First-principles data

Q: What does r²SCAN give for Sr2Au6Sn3 [P-62m]?
A: The electrons per atom (filled shells, Au 5d) is 9.7, the band centre from the Fermi level (filled shells, Au 5d) is -4.65 eV, the electrons per atom (filled shells, Sn 5s) is 1.6, the band centre from the Fermi level (filled shells, Sn 5s) is -7.78 eV, the electrons per atom (filled shells, Sn 5p) is 3.3 and the band centre from the Fermi level (filled shells, Sn 5p) is -3.18 eV.

Task: estimate the r²SCAN result for Sc4Ta2Ga3N3 [C2/c].
Answer: electrons per atom (filled shells, Sc 3d) 1.7, band centre from the Fermi level (filled shells, Sc 3d) -2.68 eV, electrons per atom (filled shells, Ta 5d) 3.6, band centre from the Fermi level (filled shells, Ta 5d) -3.09 eV, electrons per atom (filled shells, Ga 4s) 1.2 and band centre from the Fermi level (filled shells, Ga 4s) -6.27 eV

Task: estimate the r2SCAN+rVV10 result for (H3O)Sc(H5O2)F5·2H2O [Pc].
Answer: electrons per atom (filled shells, Sc 3d) 1.0, band centre from the valence band top (filled shells, Sc 3d) -2.63 eV, electrons per atom (filled shells, O 2p) 5.0, band centre from the valence band top (filled shells, O 2p) -3.13 eV, electrons per atom (filled shells, H 1s) 0.4 and band centre from the valence band top (filled shells, H 1s) -6.15 eV

Task: estimate the r²SCAN result for KSrPd4 [F-43m].
Answer: electrons per atom (filled shells, K 3p) 6.0, band centre from the Fermi level (filled shells, K 3p) -14.29 eV, electrons per atom (filled shells, Pd 4d) 9.5 and band centre from the Fermi level (filled shells, Pd 4d) -2.26 eV

Task: estimate the r2SCAN+rVV10 result for Ba4AgAuI2 [P2/m].
Answer: electrons per atom (filled shells, I 5p) 5.8 and band centre from the Fermi level (filled shells, I 5p) -4.94 eV

Q: What does r²SCAN give for Zr6NiS2 [P-62m]?
A: The electrons per atom (filled shells, Zr 4d) is 3.2, the band centre from the Fermi level (filled shells, Zr 4d) is -1.91 eV, the electrons per atom (filled shells, Ni 3d) is 8.7, the band centre from the Fermi level (filled shells, Ni 3d) is -2.73 eV, the electrons per atom (filled shells, S 3p) is 4.5 and the band centre from the Fermi level (filled shells, S 3p) is -5.82 eV.

Task: estimate the r²SCAN result for Zr3Ru4Zn [R-3m].
Answer: electrons per atom (filled shells, Zr 4d) 3.0, band centre from the Fermi level (filled shells, Zr 4d) -2.57 eV, electrons per atom (filled shells, Ru 4d) 7.5, band centre from the Fermi level (filled shells, Ru 4d) -2.16 eV, electrons per atom (filled shells, Zn 3d) 9.9 and band centre from the Fermi level (filled shells, Zn 3d) -6.78 eV

Task: estimate the r²SCAN result for Zr3GeN [Cmcm].
Answer: electrons per atom (filled shells, Zr 4d) 2.9, band centre from the Fermi level (filled shells, Zr 4d) -2.20 eV, electrons per atom (filled shells, Ge 4s) 1.3, band centre from the Fermi level (filled shells, Ge 4s) -9.00 eV, electrons per atom (filled shells, Ge 4p) 3.1 and band centre from the Fermi level (filled shells, Ge 4p) -2.78 eV

Task: estimate the r2SCAN+U result for TlNiCo3O8 [C2/m].
Answer: electrons per atom (filled shells, Tl 6s) 0.9, band centre from the valence band top (filled shells, Tl 6s) -5.23 eV, electrons per atom (filled shells, Tl 6p) 0.6, band centre from the valence band top (filled shells, Tl 6p) -4.24 eV, electrons per atom (filled shells, Ni 3d) 8.1 and band centre from the valence band top (filled shells, Ni 3d) -3.68 eV

Q: What does r²SCAN give for Na3Li2AgCl6 [C2/m]?
A: The electrons per atom (filled shells, Ag 4d) is 9.9, the band centre from the valence band top (filled shells, Ag 4d) is -1.47 eV, the electrons per atom (filled shells, Cl 3p) is 5.7 and the band centre from the valence band top (filled shells, Cl 3p) is -2.41 eV.

Task: estimate the r2SCAN+rVV10 result for Fr6H5Br [C2/m].
Answer: electrons per atom (filled shells, H 1s) 1.6, band centre from the valence band top (filled shells, H 1s) -0.49 eV, electrons per atom (filled shells, Br 4p) 5.8 and band centre from the valence band top (filled shells, Br 4p) -2.56 eV

Q: What does r²SCAN give for V3Rh3Pd2 [Immm]?
A: The electrons per atom (filled shells, V 3d) is 3.8, the band centre from the Fermi level (filled shells, V 3d) is -1.99 eV, the electrons per atom (filled shells, Rh 4d) is 8.3, the band centre from the Fermi level (filled shells, Rh 4d) is -3.09 eV, the electrons per atom (filled shells, Pd 4d) is 9.2 and the band centre from the Fermi level (filled shells, Pd 4d) is -3.49 eV.

Task: estimate the r2SCAN+rVV10 result for Tl2H2Te [R-3m].
Answer: electrons per atom (filled shells, Tl 6s) 1.8, band centre from the valence band top (filled shells, Tl 6s) -5.53 eV, electrons per atom (filled shells, Tl 6p) 1.1, electrons per atom (filled shells, H 1s) 0.9, band centre from the valence band top (filled shells, H 1s) -8.06 eV and electrons per atom (filled shells, Te 5s) 1.7

Q: What does r2SCAN+rVV10 give for Ca2LaZn2Ge2 [R-3m]?
A: The electrons per atom (filled shells, Ge 4s) is 1.6, the band centre from the Fermi level (filled shells, Ge 4s) is -8.84 eV, the electrons per atom (filled shells, Ge 4p) is 3.9 and the band centre from the Fermi level (filled shells, Ge 4p) is -2.55 eV.

Task: estimate the r2SCAN+rVV10 result for BaScBi2 [C2/m].
Answer: electrons per atom (filled shells, Ba 5p) 6.0, band centre from the Fermi level (filled shells, Ba 5p) -13.57 eV, electrons per atom (filled shells, Sc 3d) 1.7, band centre from the Fermi level (filled shells, Sc 3d) -1.42 eV, electrons per atom (filled shells, Bi 6s) 1.8 and band centre from the Fermi level (filled shells, Bi 6s) -10.23 eV

Task: estimate the r²SCAN result for Y7AgS5 [Cmcm].
Answer: electrons per atom (filled shells, Ag 4d) 9.7, band centre from the Fermi level (filled shells, Ag 4d) -5.15 eV, electrons per atom (filled shells, Y 4d) 2.1, electrons per atom (filled shells, S 3p) 4.6 and band centre from the Fermi level (filled shells, S 3p) -5.44 eV